Calculated properties

Task: estimate the r²SCAN result for Mg2IrPt (space group P4/mmm).
Answer: interband ε2 at 3 eV 8.0 and interband ε2 at 5 eV 5.5

Q: What does r²SCAN + SOC give for Y2Cr2Ge2C (space group C2/m)?
A: The orbital magnetic moment of chromium with spins along [0.27 0 1] is -0.016 μ_B.

Task: estimate the PBEsol result for BaAgZnAl2 (space group Imm2).
Answer: lowest q = 0 optical phonon frequency ν_opt (minus sign if imaginary) 53.37 cm-1

Task: estimate the r²SCAN+U result for pyrochlore Mn2Sb2O7.
Answer: calculated band gap 0.85 eV

Q: What does PET-OMat-S (machine-learned potential) give for Zr2GeSi2 (space group C2/c)?
A: The lowest q = 0 optical phonon frequency ν_opt (minus sign if imaginary) is 100.4 cm-1.

Task: estimate the PET-OMat-S+D3(BJ) (machine-learned potential) result for Cs2MgH4 (space group I4/mmm) (remark: without LO-TO splitting).
Answer: highest-frequency Γ mode without LO–TO splitting 1098 cm-1

Q: What does r²SCAN give for Sc3ZrO6 (space group P2_1/m)?
A: The one-dimensional rms displacement of Sc atoms at 0 K is 0.040 Å, the one-dimensional rms displacement of Zr atoms at 0 K is 0.033 Å and the one-dimensional rms displacement of O atoms at 0 K is 0.052 Å.

Task: estimate the r²SCAN with HSE06 band edges result for the N(O) defect in Ag2InGaO4 (space group P-3m1) (site 2d at 1/3 2/3 0.42, in equilibrium with the phases into which the crystal would decompose) (remark: further charges may be stable).
Answer: formation energy in the 0 charge state with the Fermi level at the valence band maximum 4.92 eV and formation energy in the -1 charge state with the Fermi level at the valence band maximum 5.68 eV

Task: estimate the r²SCANh result for La(N3)F2 (space group P2_1/m).
Answer: calculated band gap 5.33 eV

Q: What does r²SCAN give for Ta2Mn3Ir (space group R-3m)?
A: The modulus of the Mn atomic spin moment with SO coupling is 2.94 μ_B.

Q: What does r²SCAN give for PdPt5Sn2 (space group Pbam)?
A: The average partial charge on palladium by Bader partitioning is -0.14 e, the average partial charge on platinum by Bader partitioning is -0.45 e and the average partial charge on tin by Bader partitioning is 1.19 e.

Task: estimate the r²SCAN result for Y3Mg3Zn2Al (space group P-62m).
Answer: interband ε2 at 3 eV 8.6 and interband ε2 at 5 eV 6.4

Q: What does r²SCAN+U give for Bi2FeO6 (space group P4_2/mnm)?
A: The magnetization is 0.44 T and the spin polarisation at the Fermi level is -57 %.

Task: estimate the r²SCAN+U result for Mn3V2O8 (space group Cmce).
Answer: one-dimensional rms displacement of Mn atoms at 0 K 0.045 Å, one-dimensional rms displacement of V atoms at 0 K 0.038 Å and one-dimensional rms displacement of O atoms at 0 K 0.059 Å

Task: estimate the r²SCAN result for AgPt2Se3 (space group P-3m1).
Answer: maximum directional lattice thermal conductivity at room temperature from the Boltzmann transport equation with r2SCAN 2.77 W m-1 K-1

Q: What does r²SCAN with HSE06 band edges give for the Ca(Sr) defect in SrCaZnP2 (space group Cmc2_1) (in the growth that favours it most)?
A: The formation energy in the 0 charge state with the Fermi level at the valence band maximum is 0.08 eV.

Q: What does r²SCAN+rVV10 give for Pb4GeS5 (space group I4)?
A: The electron occupation of the 6s subshell per lead atom is 1.9, the normalized first moment of the occupied Pb 6s projected density of states about the VBM is -7.43 eV, the electron occupation of the 6p subshell per lead atom is 1.5, the electron occupation of the 4s subshell per germanium atom is 1.9, the normalized first moment of the occupied Ge 4s projected density of states about the VBM is -6.71 eV and the electron occupation of the 4p subshell per germanium atom is 1.8.

Q: What does r²SCAN give for CaY2Te4 (space group Cmcm)?
A: The r2SCAN band gap without spin-orbit coupling is 0.72 eV.

Task: estimate the r²SCAN+SOC result for the Si(Al) defect in Pt2CuAl (space group P4/mmm) (1 in 8) (remark: doubtful: it includes the strain energy of another functional's geometry).
Answer: substitution energy 1.28 eV

Task: estimate the HSE06 with r²SCAN's spin-orbit shift result for ZrS3 on GaSe.
Answer: calculated energy gap of GaSe 2.983 eV and calculated energy gap of ZrS3 2.013 eV

Task: estimate the r²SCAN result for BaGe3 (space group P6_3/mmc).
Answer: net magnetic moment μ 0.00 μ_B/atom

Q: What does r²SCAN give for LaNiP (space group I4_1md)?
A: The intraband plasma frequency is 1.85 eV, the RMS Fermi velocity is 2.13 ×10⁵ m/s, the ρλ is 34.0 ×10⁻¹⁶ Ω m², the ħω_p,min is 1.68 eV, the largest principal value of ωp is 1.93 eV and the ρλ product along the best axis is 29.6 ×10⁻¹⁶ Ω m².

Q: What does PBEsol give for YTlSnI6 (space group P312)?
A: The elastic stiffness c13 is 10.20 GPa, the elastic stiffness c33 is 14.50 GPa, the elastic stiffness c44 is 5.93 GPa, the νH is 0.357, the longitudinal sound velocity vl (polycrystalline) is 2.011 km/s and the aggregate shear-wave velocity VS is 0.949 km/s.

Q: What does r²SCAN give for Ca3Cu4Sn4 (space group Immm)?
A: The interband ε2 at 0.5 eV is 47, the interband ε2 at 0.75 eV is 40, the interband ε2 at 1 eV is 25, the interband ε2 at 1.25 eV is 14, the interband ε2 at 1.5 eV is 13 and the interband ε2 at 2 eV is 14.